First-principles data

When ScNaS2 (space group P63/mmc) is calculated with PET-OMAD-S (machine-learned potential), the second-order elastic constant C44 is 20.55 GPa, the Poisson's ratio ν_H in the Hill approximation is 0.263, the longitudinal wave speed c_L in a polycrystal is 5.776 km s⁻¹, the polycrystalline transverse sound velocity is 3.275 km s⁻¹ and the θ_D from the mean sound velocity is 400.3 K. When the TiS–ZnO (0001) interface is calculated with r2SCAN with HSE06 band edges (remark: this method failed its lab check), the barrier height Φ_Bn is -0.74 eV and the barrier height Φ_Bp is 3.24 eV. When MgSe (space group R3m) (+0.8% uniaxial strain along [1-100]) is calculated with PET-MAD-S 1.6+D3(BJ) (machine-learned potential), the strain energy per atom is 0.219 meV atom⁻¹ and the σ_uniaxial (tensile > 0) is 0.365 GPa. We ran r2SCAN + spin-orbit coupling on ordered WSe0.5S1.5 (space group Pm) (remark: The undoped crystal's own electrons and holes change the coefficient by 10 μV/K or more up to 10¹⁸ per cm³ at 900 K, and the second set's often at heavier doping and lower temperature too. Those values hang on the gap, and on giving electrons and holes the same relaxation time. r2SCAN usually makes a gap too narrow. HSE06 gives these bands a gap of 1.39 eV) and found that its undoped Seebeck coefficient at 600 K in the density-of-states scattering model is 316 μV/K and its undoped Seebeck coefficient at 900 K in the density-of-states scattering model is 310 μV/K. We ran PBEsol on diniobium carbide (space group Pnnm) and found that its bulk resistivity at room temperature is 18.7 μΩ·cm. In experiments on Nb2C (hcp, P63/mmc), the resistivity is 65 μΩ cm (298 K). We ran r2SCAN+rVV10 on TlCsO (space group C2/m) and found that its V_zz(O) is -2.37 ×10²¹ V/m², its EFG asymmetry parameter η at the O site is 0.34, its absolute value of eQV_zz/h at the oxygen nucleus is 1.47 MHz and its highest nuclear quadrupole resonance frequency of oxygen is 0.431 MHz. When Ba2Sr3Ca3 (space group Pmmm) is calculated with r2SCAN, the shear modulus is 5.3 GPa, the elastic modulus is 14.0 GPa, the transverse contraction ratio is 0.31, the density is 2.54 g/cc, the bulk modulus −V(∂P/∂V) is 12.5 GPa and the universal elastic anisotropy (A_U) is 4.2. When Ga3LaCa2 (space group Cmmm) is calculated with r2SCAN, the L* is 83, the a* is -2, the CIELAB b* is 3 and the C* is 3.